compound; space group; functional; result
CSi3; R3m; MACE-MPA-0 (machine-learned potential); "unit-cell volume (hexagonal axes) 176.1 Å³; number of formula units Z 3"
TaGe; P213; r2SCAN; "volume of the conventional unit cell 133.3 Å³; number of atoms in the cell 8"
La2CoAlO6; P21/c; r²SCAN+U; "unit-cell volume (20 atoms) 219.2 Å³; volume per atom 10.96 Å³"
Pd2Ge3; P63/mmc; rVV10; "volume of the conventional unit cell 185.0 Å³; number of formula units Z 2"
CaMg2Bi2; P-3m1; LDA; "volume of the conventional unit cell 143.6 Å³; number of atoms in the cell 5"
HfSiSe4; I41/amd; r2SCAN; "cell volume 589.6 Å³; number of formula units Z 4"
calcium fluoroberyllate; I41/amd; r²SCAN+rVV10; "volume of the conventional unit cell 284.2 Å³; number of formula units Z 4; volume per atom 11.84 Å³"
Mo8C15O8N3Cl16; C2; r²SCAN+rVV10; volume of the unit cell (100 atoms) 1589 Å³
ZnInAsSe; R3m; r²SCAN-L; volume of the unit cell (hexagonal axes, Z = 3) 312.6 Å³
SmLuSi; I4/mmm; PBEsol; unit cell volume (Z = 4) 301.5 Å³
Ni12Rh2O15; C2/m; r²SCAN+U; "volume of the unit cell 553.9 Å³; number of formula units Z 2"
GeSi5; P3m1; PET-OMat-S (machine-learned potential); "volume of the unit cell 125.3 Å³; number of formula units Z 1"
Fr3RbCu4; Pmmm; PET-MAD-S 1.6 (machine-learned potential); "unit cell volume 321.3 Å³; number of atoms in the cell 8"
ordered W0.75Mo0.25O3; Pmm2; r2SCAN; conventional cell volume (16 atoms) 223.8 Å³
WMoS4; P-6m2; LDA; "unit cell volume 102.1 Å³; number of formula units Z 1; volume per atom 17.01 Å³"
platinum monosulfide; F-43m; PBEsol; volume of the conventional unit cell (8 atoms) 152.1 Å³
Na4RuIrO6; C2; MACE-MPA-0 (machine-learned potential); unit cell volume (Z = 2) 283.4 Å³
α-dimanganese trioxide; Pbca; HSE06; unit cell volume (Z = 16) 833.6 Å³
RhPt3Cu2; P4/mmm; r2SCAN; conventional cell volume (Z = 1) 83.16 Å³
HoMgCu2Zn2; Imm2; r2SCAN; cell volume (12 atoms) 193.2 Å³
Ag6AlSb; Pmm2; PBEsol; "unit cell volume 139.7 Å³; number of formula units Z 1"
Ba2PdSn; Pmmn; r2SCAN; "volume of the conventional unit cell 287.3 Å³; number of atoms in the cell 8"
ordered Sr0.75Ca0.25Si2; R32; r2SCAN; unit cell volume (hexagonal axes, 36 atoms) 822.6 Å³
BaMg2Bi2; P-3m1; LDA; "volume of the conventional unit cell 162.6 Å³; number of atoms in the cell 5"
Ca3SiO; Pnma; HSE06; "unit cell volume (20 atoms) 418.3 Å³; volume per atom 20.92 Å³"
defect chalcopyrite zinc gallium selenide; -; PBE; "volume of the unit cell 351.8 Å³; number of formula units Z 2; volume per atom 25.13 Å³"
double perovskite LiLa2TaO6; -; r2SCAN; unit cell volume (20 atoms) 258.6 Å³
Ba4Mg; I4/m; PBEsol; unit cell volume (10 atoms) 504.1 Å³
CuCdSn2O6; R3; MACE-MPA-0 (machine-learned potential); "volume of the conventional unit cell (hexagonal axes) 378.7 Å³; number of formula units Z 3"
VNbSi2; R-3m; PET-OMat-S (machine-learned potential); "unit cell volume (hexagonal axes) 190.3 Å³; number of atoms in the cell 12"
CuNiO2; Cmmm; r²SCAN+U; "conventional cell volume (8 atoms) 74.72 Å³; volume per atom 9.340 Å³"
CaSc2Ni; Cmcm; r2SCAN; "volume of the conventional unit cell 379.4 Å³; number of atoms in the cell 16"